DFT results

Task: estimate the PBEsol+DMFT result for PdNi5 (P-62m).
Answer: largest long-lived d-shell local moment in the paramagnetic state 0.403 μ_B, highest instantaneous on-site magnetic moment of the d electrons 1.044 μ_B and quasiparticle mass enhancement 1/Z 2.498

Q: What does r2SCAN give for Ag2CdSiSe4 (I-42m)?
A: The theoretical direct band gap is 0.842 eV.

Task: estimate the r2SCAN result for a neutral selenium vacancy in heazlewoodite-type trinickel diselenide (Se-rich) (remark: ends as Ni on Se's site beside a vacancy of Ni).
Answer: unrelaxed defect formation energy 3.87 eV

Task: estimate the r²SCAN+U result for K2LaCeO4 (P2/m).
Answer: shortest Ce–O bond length 2.43 Å, shortest La–O bond length 2.45 Å and shortest K–O bond length 2.85 Å

Q: What does r2SCAN give for Ta5N6 (P63/mcm)?
A: The electric field gradient (EFG) Vzz at nitrogen nuclei is 0.77 ×10²¹ V/m², the η of the EFG at N is 0.74, the N quadrupolar coupling constant CQ (absolute value) is 0.383 MHz and the highest-frequency N NQR line is 0.358 MHz.

Task: estimate the HSE06 + SOC result for electrons in MgAl2Se4 (R-3m).
Answer: Seebeck coefficient S at T = 600 K and doping concentration 1e+18 cm⁻³ -397 μV K⁻¹, Seebeck coefficient S at T = 600 K and doping concentration 1e+19 cm⁻³ -215 μV K⁻¹, Seebeck coefficient S at T = 600 K and doping concentration 1e+20 cm⁻³ -141 μV K⁻¹ and Seebeck coefficient S at T = 600 K and doping concentration 1e+21 cm⁻³ -96 μV K⁻¹

Task: estimate the r2SCAN result for lanthanum tungsten nitride (LaWN3) (Pmc21).
Answer: me* (DOS) 0.40 m0, NC (300 K) 6.4e+18 per cm³, energy distance from the lowest conduction band to the next 1.10 eV, mh* 0.91 m0, density-of-states mass md* for holes 0.94 m0 and effective density of states at the valence band edge at 300 K 2.3e+19 per cm³

Task: estimate the r2SCAN result for a (100) slab of yttrium orthovanadate (YVO4) (P21/c).
Answer: surface energy γ 0.59 J/m2

Task: estimate the r2SCAN result for Y5RhPd2 (Pbam).
Answer: interband part of Im ε(ω) at a photon energy of 0.5 eV 76, interband part of Im ε(ω) at a photon energy of 0.75 eV 49, interband part of Im ε(ω) at a photon energy of 1 eV 32, interband part of Im ε(ω) at a photon energy of 1.25 eV 26, interband part of Im ε(ω) at a photon energy of 1.5 eV 22 and interband part of Im ε(ω) at a photon energy of 2 eV 14

Q: What does r2SCAN give for SrAl2P2 (P63/mmc)?
A: The elastic constant C11 is 138 GPa, the elastic constant C12 is 36.4 GPa, the elastic constant C13 is 33.7 GPa, the elastic constant C33 is 139 GPa and the elastic constant C44 is 46.0 GPa.

Q: What does HSE06 give for HfZr3O8 (C222) (on the lattice of HfTi3O8)?
A: The theoretical band gap is 5.82 eV.

Task: estimate the r²SCAN+rVV10 result for C12H16CaK2N12O16 (C2/m).
Answer: elastic constant C11 51.9 GPa, elastic constant C12 28.8 GPa, elastic constant C13 27.8 GPa, elastic constant C22 92.0 GPa, elastic constant C23 19.7 GPa and elastic constant C33 34.6 GPa